| Crystal | Space group | Method | Result |
|---|---|---|---|
| ZrMnCuSi2 | I-4m2 | r2SCAN | distance to the convex hull 52 meV atom⁻¹; atomization energy per atom 4.94 eV/atom; density of states at the Fermi level 0.29 per eV per atom; unenhanced Sommerfeld coefficient γ 3.40 mJ/(mol K²); mass per unit volume 6.03 g/cm³ |
| AgScS2 | C2/m | r2SCAN | heat capacity C_v at 50 K 28.8 J/(mol K); heat capacity C_v at 100 K 56.4 J/(mol K); heat capacity C_v at 200 K 83.2 J/(mol K); heat capacity C_v at 298 K 91.6 J/(mol K); heat capacity C_v at 600 K 97.6 J/(mol K); heat capacity C_v at 1000 K 98.8 J/(mol K) |
| Sr3Pt4In7 | C2/m | r2SCAN | distance to the convex hull 33 meV atom⁻¹; atomization energy per atom 3.96 eV/atom; density of states at the Fermi level 0.38 per eV per atom; unenhanced Sommerfeld coefficient γ 12.5 mJ/(mol K²); mass per unit volume 9.29 g/cm³; formation energy with SOC -0.733 eV/atom |
| Cu2HgSnTeSe3 | Cm | r2SCAN+rVV10 | heat capacity C_v at 50 K 88.0 J/(mol K); heat capacity C_v at 100 K 149.6 J/(mol K); heat capacity C_v at 200 K 184.0 J/(mol K); heat capacity C_v at 298 K 192.0 J/(mol K); heat capacity C_v at 600 K 197.6 J/(mol K); heat capacity C_v at 1000 K 199.2 J/(mol K) |